DFT (r2SCAN) predicts that the 121Sb Mössbauer spectrum of Zr₄SbAs₂P (P-6m2, hexagonal) has an antimony isomer shift referenced to InSb of 1.38 mm/s, a Sb quadrupole interaction eQV_zz of 1.36 mm/s, an electric field gradient V_zz at Sb of -3.10 ×10²¹ V/m² and a η of the EFG at Sb of 0.00.
DFT (r2SCAN) gives the 121Sb Mössbauer spectrum of V₃Sb(PO₄)₆ (P1, triclinic) an antimony isomer shift referenced to InSb of 9.75 mm/s, a Sb quadrupole interaction eQV_zz of -0.57 mm/s, an electric field gradient V_zz at Sb of 1.29 ×10²¹ V/m² and a η of the EFG at Sb of 0.35.